Simulation summary

ScNiP (#62) by DFT-r2SCAN → number of electrons in occupied 3d states per Sc atom 2.0, occupied Sc 3d band center relative to the Fermi level -3.00 eV, number of electrons in occupied 3d states per Ni atom 8.9, occupied Ni 3d band center relative to the Fermi level -2.47 eV, number of electrons in occupied 3p states per P atom 4.0, occupied P 3p band center relative to the Fermi level -4.72 eV
Y2RuIn (#123) by DFT-r2SCAN → number of electrons in occupied 5p states per In atom 2.2, occupied In 5p band center relative to the Fermi level -2.01 eV
ScTiFeCo (F-43m) by DFT-r2SCAN → number of electrons in occupied 3d states per Sc atom 2.1, occupied Sc 3d band center relative to the Fermi level -2.00 eV, number of electrons in occupied 3d states per Ti atom 2.9, occupied Ti 3d band center relative to the Fermi level -1.82 eV, number of electrons in occupied 3d states per Fe atom 7.0, occupied Fe 3d band center relative to the Fermi level -1.43 eV
PbRe2O6 (#166) by DFT-r2SCAN → number of electrons in occupied 2p states per O atom 4.9, occupied O 2p band center relative to the Fermi level -5.52 eV
ZWP (#60) by DFT-r2SCAN → number of electrons in occupied 2p states per O atom 4.9, barycentre of the filled part of the O 2p band referenced to the valence band edge E_v -2.50 eV
Sn6PoSe5 (#12) by r2SCAN+rVV10 → number of electrons in occupied 5s states per Sn atom 1.9, occupied Sn 5s band center relative to the Fermi level -6.48 eV, number of electrons in occupied 5p states per Sn atom 1.8, number of electrons in occupied 6p states per Po atom 4.2, occupied Po 6p band center relative to the Fermi level -3.15 eV, number of electrons in occupied 4p states per Se atom 4.5
FePd6In (#123) by DFT-r2SCAN → number of electrons in occupied 5p states per In atom 1.9, occupied In 5p band center relative to the Fermi level -3.70 eV
Ag3InTiS4 (#215) by r2SCAN+rVV10 → number of electrons in occupied 4d states per Ag atom 9.8, barycentre of the filled part of the Ag 4d band referenced to the valence band edge E_v -3.57 eV, number of electrons in occupied 5s states per In atom 1.8, barycentre of the filled part of the In 5s band referenced to the valence band edge E_v -2.75 eV, number of electrons in occupied 5p states per In atom 0.9, number of electrons in occupied 3d states per Ti atom 2.8
Y3WO7 (#63) by r2SCAN+U → number of electrons in occupied 4d states per Y atom 1.1, barycentre of the filled part of the Y 4d band referenced to the valence band edge E_v -4.15 eV, number of electrons in occupied 5d states per W atom 3.2, barycentre of the filled part of the W 5d band referenced to the valence band edge E_v -5.11 eV, number of electrons in occupied 2p states per O atom 4.9, barycentre of the filled part of the O 2p band referenced to the valence band edge E_v -3.78 eV
LaPdSb (#194) by r2SCAN+rVV10 → number of electrons in occupied 5s states per Sb atom 1.5, occupied Sb 5s band center relative to the Fermi level -9.99 eV, number of electrons in occupied 5p states per Sb atom 3.7, occupied Sb 5p band center relative to the Fermi level -3.06 eV
C10H8N2O7P2Sn3 (#2) by r2SCAN+rVV10 → number of electrons in occupied 2p states per N atom 3.2, barycentre of the filled part of the N 2p band referenced to the valence band edge E_v -4.82 eV, number of electrons in occupied 1s states per H atom 0.6, barycentre of the filled part of the H 1s band referenced to the valence band edge E_v -6.66 eV, number of electrons in occupied 5s states per Sn atom 1.6, barycentre of the filled part of the Sn 5s band referenced to the valence band edge E_v -4.28 eV
La4Mg3Al (R-3m) by DFT-r2SCAN → number of electrons in occupied 5d states per La atom 2.6, occupied La 5d band center relative to the Fermi level -1.20 eV, number of electrons in occupied 4f states per La atom 0.1, occupied La 4f band center relative to the Fermi level -0.71 eV, number of electrons in occupied 3p states per Al atom 2.2, occupied Al 3p band center relative to the Fermi level -1.32 eV
LaPtZn2Al (#44) by DFT-r2SCAN → number of electrons in occupied 5d states per La atom 2.3, occupied La 5d band center relative to the Fermi level -2.43 eV, number of electrons in occupied 4f states per La atom 0.2, occupied La 4f band center relative to the Fermi level -1.74 eV, number of electrons in occupied 5d states per Pt atom 9.1, occupied Pt 5d band center relative to the Fermi level -3.58 eV
HoPtGe (#62) by DFT-r2SCAN → number of electrons in occupied 5d states per Ho atom 2.1, occupied Ho 5d band center relative to the Fermi level -2.99 eV, number of electrons in occupied 5d states per Pt atom 8.9, occupied Pt 5d band center relative to the Fermi level -3.82 eV, number of electrons in occupied 4s states per Ge atom 1.4, occupied Ge 4s band center relative to the Fermi level -9.21 eV
LiTeO2Br (#11) by r2SCAN+rVV10 → number of electrons in occupied 2p states per O atom 5.0, barycentre of the filled part of the O 2p band referenced to the valence band edge E_v -3.64 eV
C8H6O5Zn (#29) by r2SCAN+rVV10 → number of electrons in occupied 3d states per Zn atom 9.9, barycentre of the filled part of the Zn 3d band referenced to the valence band edge E_v -4.08 eV, number of electrons in occupied 1s states per H atom 0.6, barycentre of the filled part of the H 1s band referenced to the valence band edge E_v -5.57 eV, number of electrons in occupied 2p states per C atom 2.6, barycentre of the filled part of the C 2p band referenced to the valence band edge E_v -4.31 eV
CuC10N3H9Cl2 (C2) by r2SCAN+rVV10 → number of electrons in occupied 1s states per H atom 0.7, barycentre of the filled part of the H 1s band referenced to the valence band edge E_v -6.26 eV, number of electrons in occupied 3p states per Cl atom 5.6, barycentre of the filled part of the Cl 3p band referenced to the valence band edge E_v -1.75 eV
Sc6RhTe2 (#189) by DFT-r2SCAN → number of electrons in occupied 5p states per Te atom 4.6, occupied Te 5p band center relative to the Fermi level -4.62 eV
Pd7AuSb2 (I4/mmm) by DFT-r2SCAN → number of electrons in occupied 4d states per Pd atom 9.4, occupied Pd 4d band center relative to the Fermi level -2.87 eV, number of electrons in occupied 5d states per Au atom 9.7, occupied Au 5d band center relative to the Fermi level -3.98 eV, number of electrons in occupied 5s states per Sb atom 1.6, occupied Sb 5s band center relative to the Fermi level -10.28 eV
Y3Ga3AlGe2 (#189) by DFT-r2SCAN → number of electrons in occupied 4d states per Y atom 2.2, occupied Y 4d band center relative to the Fermi level -2.78 eV, number of electrons in occupied 4s states per Ga atom 1.1, occupied Ga 4s band center relative to the Fermi level -6.76 eV, number of electrons in occupied 4p states per Ga atom 2.1, occupied Ga 4p band center relative to the Fermi level -3.82 eV
thallium indium disulfide (#15) by r2SCAN+rVV10 → number of electrons in occupied 3p states per S atom 4.7, barycentre of the filled part of the S 3p band referenced to the valence band edge E_v -2.27 eV
ZrNbO4 (#109) by DFT-r2SCAN → number of electrons in occupied 4d states per Zr atom 1.7, occupied Zr 4d band center relative to the Fermi level -6.60 eV, number of electrons in occupied 4d states per Nb atom 2.8, occupied Nb 4d band center relative to the Fermi level -5.33 eV, number of electrons in occupied 2p states per O atom 4.9, occupied O 2p band center relative to the Fermi level -5.82 eV
NaLiPbSe2 (C2/m) by r2SCAN+rVV10 → number of electrons in occupied 6s states per Pb atom 1.9, barycentre of the filled part of the Pb 6s band referenced to the valence band edge E_v -7.12 eV, number of electrons in occupied 6p states per Pb atom 1.7, number of electrons in occupied 4p states per Se atom 5.0, barycentre of the filled part of the Se 4p band referenced to the valence band edge E_v -1.65 eV
C12H8Cu3N14O6 (#2) by r2SCAN+rVV10 → number of electrons in occupied 3d states per Cu atom 9.3, barycentre of the filled part of the Cu 3d band referenced to the valence band edge E_v -2.30 eV, number of electrons in occupied 2p states per C atom 2.5, barycentre of the filled part of the C 2p band referenced to the valence band edge E_v -5.65 eV, number of electrons in occupied 2p states per O atom 4.7, barycentre of the filled part of the O 2p band referenced to the valence band edge E_v -4.02 eV
NbVSb4 (Cm) by DFT-r2SCAN → number of electrons in occupied 5p states per Sb atom 3.3, occupied Sb 5p band center relative to the Fermi level -3.26 eV
Ni3Ge (#139) by DFT-r2SCAN → number of electrons in occupied 3d states per Ni atom 8.9, occupied Ni 3d band center relative to the Fermi level -2.01 eV, number of electrons in occupied 4s states per Ge atom 1.5, occupied Ge 4s band center relative to the Fermi level -10.19 eV, number of electrons in occupied 4p states per Ge atom 3.2, occupied Ge 4p band center relative to the Fermi level -4.95 eV
YVSn (#129) by DFT-r2SCAN → number of electrons in occupied 5p states per Sn atom 3.3, occupied Sn 5p band center relative to the Fermi level -2.28 eV
Re2Te3S (#2) by r2SCAN+rVV10 → number of electrons in occupied 5d states per Re atom 5.9, barycentre of the filled part of the Re 5d band referenced to the valence band edge E_v -3.13 eV, number of electrons in occupied 5s states per Te atom 1.8, barycentre of the filled part of the Te 5s band referenced to the valence band edge E_v -11.68 eV, number of electrons in occupied 5p states per Te atom 4.1, barycentre of the filled part of the Te 5p band referenced to the valence band edge E_v -3.47 eV
Sc3CSe2 (C2/m) by DFT-r2SCAN → number of electrons in occupied 3d states per Sc atom 1.8, occupied Sc 3d band center relative to the Fermi level -3.40 eV, number of electrons in occupied 2p states per C atom 3.6, occupied C 2p band center relative to the Fermi level -2.62 eV, number of electrons in occupied 4p states per Se atom 4.8, occupied Se 4p band center relative to the Fermi level -4.64 eV
Bi2Sn2Se5 (#164) by r2SCAN+rVV10 → number of electrons in occupied 6s states per Bi atom 2.0, barycentre of the filled part of the Bi 6s band referenced to the valence band edge E_v -10.79 eV, number of electrons in occupied 6p states per Bi atom 2.4, number of electrons in occupied 5s states per Sn atom 1.9, barycentre of the filled part of the Sn 5s band referenced to the valence band edge E_v -5.84 eV, number of electrons in occupied 5p states per Sn atom 1.7
Sr2Nb5O9 (#123) by DFT-r2SCAN → number of electrons in occupied 4d states per Nb atom 3.3, occupied Nb 4d band center relative to the Fermi level -4.18 eV, number of electrons in occupied 2p states per O atom 5.0, occupied O 2p band center relative to the Fermi level -6.04 eV
Y3PN5 (#140) by DFT-r2SCAN → number of electrons in occupied 4d states per Y atom 1.4, occupied Y 4d band center relative to the Fermi level -2.84 eV, number of electrons in occupied 3p states per P atom 1.1, occupied P 3p band center relative to the Fermi level -5.32 eV, number of electrons in occupied 2p states per N atom 4.2, occupied N 2p band center relative to the Fermi level -2.64 eV